Simulation summary

VCs<sub>2</sub>H<sub>4</sub>F<sub>10</sub> (P2<sub>1</sub>/c) by r2SCAN+U => valence-band separation E<sub>v1</sub> − E<sub>v2</sub> within the VBM spin channel 0.00 eV, energy separation between the spin-up and spin-down valence-band maxima 2.52 eV
Ni<sub>4</sub>CaCs<sub>5</sub>F<sub>15</sub> (P6<sub>3</sub>/mmc) by r2SCAN+U => valence-band separation E<sub>v1</sub> − E<sub>v2</sub> within the VBM spin channel 0.00 eV, energy separation between the spin-up and spin-down valence-band maxima 0.18 eV
LiCm(CN<sub>2</sub>)<sub>2</sub> (P2<sub>1</sub>/m) by r2SCAN => valence-band separation E<sub>v1</sub> − E<sub>v2</sub> within the VBM spin channel 0.15 eV
In2UMoO8 (Cmmm) by r2SCAN+U => valence-band separation E<sub>v1</sub> − E<sub>v2</sub> within the VBM spin channel 0.69 eV
Ba2ErRuO6 (Fm-3m) by r2SCAN => valence-band separation E<sub>v1</sub> − E<sub>v2</sub> within the VBM spin channel 0.28 eV
CsPuS<sub>2</sub>O<sub>8</sub> (P-1) by r2SCAN => valence-band separation E<sub>v1</sub> − E<sub>v2</sub> within the VBM spin channel 0.15 eV, energy separation between the spin-up and spin-down valence-band maxima 2.62 eV
BaF<sub>3</sub> (Pmmn) by r2SCAN => valence-band separation E<sub>v1</sub> − E<sub>v2</sub> within the VBM spin channel 0.09 eV
double perovskite IrMgSm<sub>2</sub>O<sub>6</sub> by r2SCAN => valence-band separation E<sub>v1</sub> − E<sub>v2</sub> within the VBM spin channel 0.00 eV